Calculated properties

In$_{2}$Al$_{3}$As$_{3}$Bi$_{2}$ [#44]
functional: DFT (PBEsol)
volume of the conventional unit cell (Z = 2): 566.3 Å³

antiperovskite Ti3TlN
functional: PET-OMat-S (machine-learned potential)
volume of the conventional unit cell (5 atoms): 74.85 Å³